Formula, Space group, Case, Method, Remark, Highest zone-center phonon [cm-1]
CsCl-type HfRu, -, -, DFT-PBEsol, without LO-TO splitting, 172
NbTaMo2, Fm-3m, -, DFT-PBEsol, without LO-TO splitting, 249
Ba2ZnF6, I4/mmm, -, DFT-r2SCAN, without LO-TO splitting, 474
TiWRuIr, P4mm, -, DFT-PBEsol, without LO-TO splitting, 292
Hg2SeTe, P-4m2, -, DFT-PBEsol, without LO-TO splitting, 149
magnesium hexafluorozirconate (MgZrF6), Fm-3m, -, DFT-PBEsol, without LO-TO splitting, 645
zinc metasilicate (ZnSiO3), C2/m, -, MACE-MPA-0 (machine-learned potential), without LO-TO splitting, 868
RuAl, P-6m2, on the lattice of RuCu, DFT-PBEsol, without LO-TO splitting, 359